Calculated properties

Crystal  Space group  System  Functional  Remark  Result
L12 LuAl3(111)  Pm-3m, no. 221  LuAl3 termination above LuAl3  r²SCAN  -  surface energy γ 1.38 J/m^2
rhombohedral Mg2Co3Si  R-3m, no. 166  -  r²SCAN  -  C11 250 GPa; C12 88.6 GPa; C13 56.2 GPa; C33 260 GPa; C44 66.4 GPa; C14 17.3 GPa
C24H46Cl2P2Pd  P-1  -  r2SCAN+rVV10  -  first-neighbor distance r(C–H) 1.09 Å; first-neighbor distance r(C–P) 1.83 Å; first-neighbor distance r(Pd–Cl) 2.32 Å
orthorhombic IrSbS  Pca21, no. 29  -  r²SCAN  without LO-TO splitting  highest-frequency Γ mode without LO–TO splitting 364 1/cm
tetragonal Pu2AsP  P4/mmm, no. 123  -  GGA-PBEsol  -  net magnetic moment μ 2.48 μB per atom
tetragonal CaHf2Pt2  I4/mmm, no. 139  -  r²SCAN  -  R at λ = 450 nm 41 %; R at λ = 550 nm 38 %; R at λ = 633 nm 48 %; R at λ = 650 nm 50 %
monoclinic C8H5NiS3Se2  P21, no. 4  -  r2SCAN+rVV10  -  E_hull 309 meV/atom; cohesive energy 4.74 eV/atom; crystallographic density D_x 2.52 g cm⁻³
triclinic C10H8N4I4  P-1, no. 2  -  r2SCAN+rVV10  -  calculated smallest same-k valence-to-conduction gap with SOC 1.03 eV
orthorhombic VS  Pnma, no. 62  applied [001]–[100] shear of +2.25%  HISS  -  density of states within about 0.2 eV of the Fermi energy 0.322 states/eV per atom; energy relative to the unstrained structure 1.951 meV/atom; shear component of the stress tensor 2.123 GPa
trigonal Mg2ICl3  P-3m1, no. 164  -  r2SCAN+rVV10  -  size of the Cl NMR quadrupolar coupling C_Q 6.39 MHz; maximum chlorine nuclear quadrupole resonance (NQR) frequency 3.44 MHz
monoclinic BaPd2Si2  C2/c, no. 15  NSP calculation  r²SCAN  -  compression modulus 93 GPa
triclinic HgV2(P2O7)2  P-1, no. 2  -  r2SCAN+U  -  mean atoms-in-molecules (AIM) basin volume for Hg 22.4 Å3; mean atoms-in-molecules (AIM) basin volume for V 7.9 Å3; mean atoms-in-molecules (AIM) basin volume for P 2.8 Å3; mean atoms-in-molecules (AIM) basin volume for O 15.1 Å3
MoCo4Pt  F-43m  -  GGA-PBEsol  -  formation energy -0.05 eV/atom
triclinic RbAg2MnBr8  P-1, no. 2  -  HSE06  -  calculated band-gap energy 0.19 eV
rhombohedral Y2Co5Ni12  R-3m, no. 166  -  r²SCAN  -  ⟨q_Bader⟩(Y) 1.75 e; ⟨q_Bader⟩(Co) 0.03 e; ⟨q_Bader⟩(Ni) -0.30 e
CaCr2Se4  P2/m  -  r²SCAN  -  compression modulus 55 GPa
orthorhombic Na3Sr2YbBiAs2  Amm2, no. 38  -  r2SCAN+rVV10  -  V_zz at the Sr nucleus 5.57 ×10²¹ V/m²; EFG asymmetry parameter η at the Sr site 0.19; size of the Sr NMR quadrupolar coupling C_Q 41.1 MHz; maximum strontium nuclear quadrupole resonance (NQR) frequency 6.83 MHz; V_zz at the Bi nucleus -32.9 ×10²¹ V/m²; EFG asymmetry parameter η at the Bi site 0.02
rhombohedral Sr4CoRe2O12  R-3m, no. 166  -  r2SCAN+U  -  E_hull 0.0 meV/atom; crystallographic density D_x 6.80 g cm⁻³; SOC-corrected formation energy -2.547 eV/atom
hexagonal V4C2AsSe  P-6m2, no. 187  in the unit cell of Ti4C2AsSe  AM05  -  calculated band-gap energy 0.00 eV
Ga2GeSe  I-42d  -  r2SCAN + spin-orbit coupling  The undoped crystal's own electrons and holes change the coefficient by 10 μV/K or more up to 10¹⁸ per cm³ at 900 K, and the second set's often at heavier doping and lower temperature too. Those values hang on the gap, and on giving electrons and holes the same relaxation time. r2SCAN usually makes a gap too narrow. HSE06 gives these bands a gap of 1.14 eV  intrinsic σ/τ at 600 K 0.0029 ×10¹⁸ per Ω m s; intrinsic σ/τ at 900 K 0.063 ×10¹⁸ per Ω m s
rhombohedral SrPdZn2  R3m, no. 160  -  r²SCAN  -  R at λ = 450 nm 51 %; R at λ = 550 nm 64 %; R at λ = 633 nm 70 %; R at λ = 650 nm 71 %
cubic YbHg(100) on top of cubic LaS(100)  -  -  r2SCAN+rVV10  -  work of separation 1.19 J/m^2; shortest distance across the interface 3.10 Å; Φ(YbHg) − Φ(LaS) 2.00 eV
rhombohedral Gd2O3  R-3c, no. 167  -  r²SCAN  -  n(Gd 5d) per atom summed over filled states 1.2; band center ε_5d − E_VBM of occupied Gd states -1.99 eV; n(Gd 4f) per atom summed over filled states 7.1; band center ε_4f − E_VBM of occupied Gd states -1.93 eV; n(O 2p) per atom summed over filled states 4.9; band center ε_2p − E_VBM of occupied O states -1.43 eV
tetragonal Ta8Pt(100)  I4/mmm, no. 139  film thickness 9.6 Å  HSE06  -  calculated band-gap energy 0.00 eV
monoclinic Ag10InSn  C2/m, no. 12  -  r²SCAN  -  average Ag-site bond length (12 nearest neighbors) 2.949 Å
TlBaSrYCu2O7  Pm  -  r2SCAN+U  -  E_hull 0.0 meV/atom; crystallographic density D_x 6.96 g cm⁻³; SOC-corrected formation energy -2.150 eV/atom
trigonal Zr3FeAl3Si2  P31m, no. 157  neutral Fe-on-Si antisite, pure-element reservoirs, 27-atom supercell  r²SCAN  -  ΔE_f 1.24 eV
RuPd4Pt5  P4/mmm  -  r²SCAN  -  net magnetic moment μ 0.00 μB per atom
cubic HgCd3Se4  P-43m, no. 215  Cd/Hg site exchange, charge: 0  r2SCAN+rVV10  -  formation energy of a close antisite pair -0.01 eV
orthorhombic HfZr3O8  C222, no. 21  -  r²SCAN  -  cell volume per atom 14.2 Å^3/atom
MgCdBeSnS4  I-4  -  PET-OMat-S (machine-learned potential)  -  softest optical mode frequency at q = 0 (negative if unstable) 61.14 1/cm
MgY2Ni4Si3  P-4m2  +0.5% biaxial strain in the (110) plane  r²SCAN  -  lattice parameter a 3.990 Å; lattice parameter c 9.698 Å; crystallographic density D_x 5.606 g cm⁻³; average distance from each atom to its closest neighbor 2.462 Å; min. Mg–1NN distance 2.430 Å; maximum distance from Mg to its first-shell neighbors 2.430 Å